{"compound": "monoclinic ZnMnO(PO4)", "space_group": "No. 15", "method": "r2SCAN+U shifted to the HSE06 gap", "direct absorption onset at α = 1 μm⁻¹ [eV]": 3.48, "calculated excess of the optical onset over the energy gap [eV]": 0.71, "linear absorption coefficient (direct transitions, 589 nm) [per μm]": 0.00, "photovoltaic efficiency limit of a 0.5 μm film from direct optical transitions [%]": 1.1}
{"compound": "Sr(SCN)2", "space_group": "C2/c", "method": "r2SCAN", "binding energy E_b of the Frohlich hole polaron [meV]": 142, "large-polaron binding energy for electrons [meV]": 136}
{"compound": "orthorhombic Y3SeS2", "space_group": "No. 71", "method": "r2SCAN", "ΔE_f [eV/atom]": -2.17}
{"compound": "cubic InSn3", "space_group": "No. 221", "method": "r2SCAN+rVV10", "transport spin polarization (negative if minority spins dominate) [%]": 0.00, "v_F (rms) [10⁵ m/s]": 14.63, "smallest unscreened plasma frequency for any polarisation direction [eV]": 9.94, "resistivity–mean free path product [10⁻¹⁶ Ω m²]": 7.7, "resistivity–mean free path product along the most favorable axis [10⁻¹⁶ Ω m²]": 7.7, "resistivity–mean free path product along the least favorable axis [10⁻¹⁶ Ω m²]": 7.7}
{"compound": "orthorhombic Ba3Al2P4", "space_group": "No. 62", "method": "r2SCAN+rVV10", "VB1–VB2 splitting [eV]": 0.00}
{"compound": "Nd2As4O9", "space_group": "P-1", "method": "r2SCAN", "volume per atom [Å³/atom]": 15.9}
{"compound": "triclinic Rb2Sb2STe2Se", "space_group": "No. 1", "method": "r2SCAN", "wavenumber of the lowest-lying optical phonon at the Brillouin zone centre (negative if imaginary) [1/cm]": 20.94, "average high-frequency dielectric constant": 6.039, "isotropically averaged refractive index n(λ → ∞)": 2.458}
{"compound": "Rb3Sb2Br9", "space_group": "P21/c", "measured": "Rb3Sb2Br9 (trigonal): optical gap 2.48 eV", "method": "r2SCAN+rVV10", "calculated energy band gap [eV]": 2.36}